{"formula": "La3ZnAlS7", "sg": "P63", "case": "at 300 K", "xc": "DFT-r2SCAN", "median MFP of heat-carrying phonons [nm]": 34, "κ-weighted median phonon speed [km s⁻¹]": 2.3, "median relaxation time τ of the heat carriers [ps]": 12}
{"formula": "Cu2GaCrO4", "sg": "P-3m1", "case": "at 600 K", "xc": "r2SCAN+U", "median MFP of heat-carrying phonons [nm]": 64, "κ-weighted median phonon speed [km s⁻¹]": 3.6, "median relaxation time τ of the heat carriers [ps]": 13}
{"formula": "SiTe2", "sg": "I-42d", "case": "at 600 K", "xc": "r2SCAN+rVV10", "median MFP of heat-carrying phonons [nm]": 13, "κ-weighted median phonon speed [km s⁻¹]": 1.4, "median relaxation time τ of the heat carriers [ps]": 9.5}
{"formula": "BaNi(SeO3)2", "sg": "C2/c", "case": "at 300 K", "xc": "r2SCAN+U", "median MFP of heat-carrying phonons [nm]": 9.3, "κ-weighted median phonon speed [km s⁻¹]": 2.0, "median relaxation time τ of the heat carriers [ps]": 4.3}
{"formula": "CaScO(BO3)", "sg": "Pnma", "case": "at 300 K", "xc": "DFT-r2SCAN", "median MFP of heat-carrying phonons [nm]": 8.4, "κ-weighted median phonon speed [km s⁻¹]": 3.4, "median relaxation time τ of the heat carriers [ps]": 2.3}
{"formula": "Hf2N2S", "sg": "P63/mmc", "case": "at 300 K", "xc": "DFT-r2SCAN", "median MFP of heat-carrying phonons [nm]": 48, "κ-weighted median phonon speed [km s⁻¹]": 2.5, "median relaxation time τ of the heat carriers [ps]": 19}
{"formula": "Ba2SrO3", "sg": "Fddd", "case": "at 300 K", "xc": "DFT-r2SCAN", "median MFP of heat-carrying phonons [nm]": 29, "κ-weighted median phonon speed [km s⁻¹]": 2.4, "median relaxation time τ of the heat carriers [ps]": 11}
{"formula": "columbite-type nickel niobate", "case": "at 300 K", "xc": "r2SCAN+U", "median MFP of heat-carrying phonons [nm]": 39, "κ-weighted median phonon speed [km s⁻¹]": 3.2, "median relaxation time τ of the heat carriers [ps]": 9.7}
{"formula": "SrAl2As2", "sg": "R-3m", "case": "at 300 K", "xc": "r2SCAN+rVV10", "median MFP of heat-carrying phonons [nm]": 41, "κ-weighted median phonon speed [km s⁻¹]": 2.5, "median relaxation time τ of the heat carriers [ps]": 17}
{"formula": "moganite (SiO2)", "sg": "C2/c", "case": "at 300 K", "xc": "DFT-r2SCAN", "median MFP of heat-carrying phonons [nm]": 8.7, "κ-weighted median phonon speed [km s⁻¹]": 3.4, "median relaxation time τ of the heat carriers [ps]": 2.9}
{"formula": "ordered Mg0.75Cd0.125Zn0.125O", "sg": "P4/mmm", "case": "at 300 K", "xc": "DFT-r2SCAN", "median MFP of heat-carrying phonons [nm]": 64, "κ-weighted median phonon speed [km s⁻¹]": 4.5, "median relaxation time τ of the heat carriers [ps]": 16}
{"formula": "rocksalt indium nitride", "sg": "Fm-3m", "case": "at 300 K", "xc": "DFT-r2SCAN", "median MFP of heat-carrying phonons [nm]": 57, "κ-weighted median phonon speed [km s⁻¹]": 3.7, "median relaxation time τ of the heat carriers [ps]": 14}
{"formula": "ordered Sr0.5Ca0.5N", "sg": "C2/m", "case": "at 300 K", "xc": "DFT-r2SCAN", "median MFP of heat-carrying phonons [nm]": 26, "κ-weighted median phonon speed [km s⁻¹]": 2.8, "median relaxation time τ of the heat carriers [ps]": 9.2}
{"formula": "ordered W0.75Mo0.25S2", "sg": "P-6m2", "case": "at 300 K", "xc": "r2SCAN+rVV10", "median MFP of heat-carrying phonons [nm]": 370, "κ-weighted median phonon speed [km s⁻¹]": 3.0, "median relaxation time τ of the heat carriers [ps]": 81}
{"formula": "SrGe7P12", "sg": "R-3", "case": "at 300 K", "xc": "DFT-r2SCAN", "median MFP of heat-carrying phonons [nm]": 4.3, "κ-weighted median phonon speed [km s⁻¹]": 1.3, "median relaxation time τ of the heat carriers [ps]": 3.5}
{"formula": "KCrO2", "sg": "R-3m", "case": "at 300 K", "xc": "r2SCAN+U", "median MFP of heat-carrying phonons [nm]": 24, "κ-weighted median phonon speed [km s⁻¹]": 3.9, "median relaxation time τ of the heat carriers [ps]": 7.0}
{"formula": "VIrGe", "sg": "F-43m", "case": "at 300 K", "xc": "DFT-r2SCAN", "median MFP of heat-carrying phonons [nm]": 99, "κ-weighted median phonon speed [km s⁻¹]": 2.5, "median relaxation time τ of the heat carriers [ps]": 38}
{"formula": "Cs3Ca2MgCl9", "sg": "P-3m1", "case": "at 300 K", "xc": "r2SCAN+rVV10", "median MFP of heat-carrying phonons [nm]": 2.6, "κ-weighted median phonon speed [km s⁻¹]": 2.0, "median relaxation time τ of the heat carriers [ps]": 1.3}
{"formula": "Cs2Rb2ZnAs2", "sg": "R-3m", "case": "at 300 K", "xc": "r2SCAN+rVV10", "median MFP of heat-carrying phonons [nm]": 11, "κ-weighted median phonon speed [km s⁻¹]": 1.3, "median relaxation time τ of the heat carriers [ps]": 7.4}
{"formula": "ordered Cd0.5Zn0.5GeP2", "sg": "I-4", "case": "at 600 K", "xc": "DFT-r2SCAN", "median MFP of heat-carrying phonons [nm]": 170, "κ-weighted median phonon speed [km s⁻¹]": 2.8, "median relaxation time τ of the heat carriers [ps]": 56}
{"formula": "TlYbS2", "sg": "R-3m", "case": "at 300 K", "xc": "DFT-r2SCAN", "median MFP of heat-carrying phonons [nm]": 11, "κ-weighted median phonon speed [km s⁻¹]": 1.5, "median relaxation time τ of the heat carriers [ps]": 6.8}
{"formula": "LaMg2VN4", "sg": "Pmn21", "case": "at 600 K", "xc": "DFT-r2SCAN", "median MFP of heat-carrying phonons [nm]": 27, "κ-weighted median phonon speed [km s⁻¹]": 2.7, "median relaxation time τ of the heat carriers [ps]": 9.3}
{"formula": "Ca2CuRuO6", "sg": "P21/c", "case": "at 600 K", "xc": "DFT-r2SCAN", "median MFP of heat-carrying phonons [nm]": 11, "κ-weighted median phonon speed [km s⁻¹]": 3.5, "median relaxation time τ of the heat carriers [ps]": 2.4}
{"formula": "HgIr2S4", "sg": "Fd-3m", "case": "at 600 K", "xc": "DFT-r2SCAN", "median MFP of heat-carrying phonons [nm]": 24, "κ-weighted median phonon speed [km s⁻¹]": 2.1, "median relaxation time τ of the heat carriers [ps]": 15}
{"formula": "B20 RhSn", "case": "at 300 K", "xc": "DFT-r2SCAN", "median MFP of heat-carrying phonons [nm]": 11, "κ-weighted median phonon speed [km s⁻¹]": 2.1, "median relaxation time τ of the heat carriers [ps]": 5.4}
{"formula": "Sr3Ga2N4", "sg": "C2/c", "case": "at 600 K", "xc": "DFT-r2SCAN", "median MFP of heat-carrying phonons [nm]": 18, "κ-weighted median phonon speed [km s⁻¹]": 3.0, "median relaxation time τ of the heat carriers [ps]": 5.5}
{"formula": "Sr2Sn3O8", "sg": "C2/m", "case": "at 600 K", "xc": "DFT-r2SCAN", "median MFP of heat-carrying phonons [nm]": 34, "κ-weighted median phonon speed [km s⁻¹]": 2.9, "median relaxation time τ of the heat carriers [ps]": 9.7}
{"formula": "Bi3(TeO6)(BO3)", "sg": "P63", "case": "at 300 K", "xc": "DFT-r2SCAN", "median MFP of heat-carrying phonons [nm]": 38, "κ-weighted median phonon speed [km s⁻¹]": 2.0, "median relaxation time τ of the heat carriers [ps]": 15}
{"formula": "La4MnOS6", "sg": "P63mc", "case": "at 300 K", "xc": "DFT-r2SCAN", "median MFP of heat-carrying phonons [nm]": 2.0, "κ-weighted median phonon speed [km s⁻¹]": 1.5, "median relaxation time τ of the heat carriers [ps]": 1.4}
{"formula": "In2HfO5", "sg": "Pnma", "case": "at 300 K", "xc": "DFT-r2SCAN", "median MFP of heat-carrying phonons [nm]": 16, "κ-weighted median phonon speed [km s⁻¹]": 2.6, "median relaxation time τ of the heat carriers [ps]": 5.9}
{"formula": "BaSrMgSi2O7", "sg": "P21", "case": "at 600 K", "xc": "DFT-r2SCAN", "median MFP of heat-carrying phonons [nm]": 10, "κ-weighted median phonon speed [km s⁻¹]": 2.8, "median relaxation time τ of the heat carriers [ps]": 4.0}
{"formula": "chalcopyrite copper aluminum ditelluride", "case": "at 300 K", "xc": "r2SCAN+rVV10", "median MFP of heat-carrying phonons [nm]": 200, "κ-weighted median phonon speed [km s⁻¹]": 2.1, "median relaxation time τ of the heat carriers [ps]": 86}